First-principles data

DFT (r2SCAN) predicts that Co<sub>7</sub>Zn<sub>4</sub>Si (Immm, #71) has a volume per atom of 11.4 A^3/atom.

r2SCAN+rVV10 gives Tl<sub>3</sub>(SeO<sub>4</sub>)<sub>2</sub> (R-3m, #166) a volume per atom of 15.8 A^3/atom.

DFT (PBEsol) gives ZrAsS (Immm) a volume per atom of 18.6 A^3/atom.

DFT (r2SCAN) predicts that BeB<sub>2</sub>N<sub>2</sub> (Pnnm, #58) has a volume per atom of 6.9 A^3/atom.